Computed values

| Crystal | Symmetry | Functional | Result |
|---|---|---|---|
| Ca2GeAl | Cmcm, orthorhombic | DFT-LDA | unit cell volume 356.6 Å³; number of formula units Z 4 |
| WO3 | Pm-3m, cubic | PET-OMAD-S (machine-learned potential) | unit cell volume (4 atoms) 55.12 Å³ |
| Y5N | R-3m, rhombohedral | SevenNet-l3i5 (machine-learned potential) | unit cell volume (hexagonal axes, Z = 3) 492.4 Å³ |
| ice VIII (H2O) | - | MACE-MPA-0+D3(BJ) (machine-learned potential) | unit cell volume (Z = 8) 160.3 Å³ |